Calculated properties

BaSr3Al8 [Pmm2]
functional: DFT (r2SCAN)
magnetic moment: 0.00 μB/formula unit

ZnAlSbTe [R3m]
functional: DFT (PBEsol)
magnetic moment: 0.00 μB/formula unit

Co3Ir [P4/mmm]
functional: DFT (PBE)
remark: another spin order may be lower
magnetic moment: 4.38 μB/formula unit

TiGeRuO6 [P2_1/c]
functional: r2SCAN+U
magnetic moment: 0.00 μB/formula unit

Y3Al4 [Cmcm]
functional: DFT (r2SCAN)
magnetic moment: 0.00 μB/formula unit

LiCo6Si4P2 [P6/mmm]
functional: DFT (PBE)
magnetic moment: 0.00 μB/formula unit

Re2S3Se [P3m1]
functional: SCAN
magnetic moment: 0.00 μB/formula unit

Fe2TiO5 [C2/c]
functional: r2SCAN+U
magnetic moment: 0.00 μB/formula unit

Co2Pd3Zn4 [I4/mmm]
functional: DFT (r2SCAN)
remark: the magnetic order is undecided
magnetic moment: 3.58 μB/formula unit

BaPtZn [P6_3/mmc]
functional: DFT (r2SCAN)
magnetic moment: 0.00 μB/formula unit

CuPd2F6 [P2_1/c]
functional: r2SCAN+rVV10
magnetic moment: 0.00 μB/formula unit

RbCaICl2 [Cmcm]
functional: r2SCAN+rVV10
magnetic moment: 0.00 μB/formula unit

Bi4MnS7 [C2/m]
functional: DFT (r2SCAN)
magnetic moment: 0.00 μB/formula unit

C54 RuAl2
functional: DFT (r2SCAN)
magnetic moment: 0.00 μB/formula unit

Tl3NbS4 [I-43m]
functional: r2SCAN+rVV10
magnetic moment: 0.00 μB/formula unit

RbSbS2 [C2/c]
functional: DFT (r2SCAN)
magnetic moment: 0.00 μB/formula unit

Ir5CoNi2 [I4/mmm]
functional: DFT (PBEsol)
remark: doubtful; another spin order may be lower
magnetic moment: 3.14 μB/formula unit

Rb3TlAs2 [Ibam]
functional: r2SCAN+rVV10
magnetic moment: 0.00 μB/formula unit

WCl4 [C2/m]
functional: PBE+U
magnetic moment: 2.0 μB/formula unit

YCu3Co4O12 [Im-3]
functional: DFT (r2SCAN)
magnetic moment: 0.00 μB/formula unit

β-NaN3
functional: r2SCAN+rVV10
magnetic moment: 0.00 μB/formula unit

Na3BO3 [P2_1/c]
functional: DFT (r2SCAN)
magnetic moment: 0.00 μB/formula unit

Tl2MgBr4 [I4/mmm]
functional: DFT (r2SCAN)
magnetic moment: 0.00 μB/formula unit

Nb6FeAl [Pm-3]
functional: DFT (r2SCAN)
magnetic moment: 0.00 μB/formula unit

Nb2WVO8 [Cmmm]
functional: DFT (PBEsol)
remark: not the ground state
magnetic moment: 2.02 μB/formula unit

Pd2Se3 [Pmmn]
functional: r2SCAN+rVV10
magnetic moment: 0.00 μB/formula unit

RbNaGe2O3 [R32]
functional: DFT (r2SCAN)
magnetic moment: 0.00 μB/formula unit

Mn2Ag4GaSn [R-3m]
functional: DFT (PBEsol)
remark: another spin order may be lower
magnetic moment: 8.20 μB/formula unit

Cr3RhIr4 [I4/mmm]
functional: DFT (r2SCAN)
magnetic moment: 0.00 μB/formula unit

Fe2PtNi [P2/m]
functional: DFT (PBE)
remark: another spin order may be lower
magnetic moment: 6.43 μB/formula unit

GeSi7 [R3m]
functional: DFT (r2SCAN)
magnetic moment: 0.00 μB/formula unit

Zr2SbAs [R3m]
functional: DFT (r2SCAN)
magnetic moment: 0.00 μB/formula unit